Simulation summary

Ag2 Pb1 Se2 (space group #164) was studied in DFT-PBEsol, where its atomic volume equals 23.6 Å^3/atom.
Within r2SCAN+U, Ba4PuNb3O12 (space group Im-3m) is found to have an atomic volume of 14.8 Å^3/atom.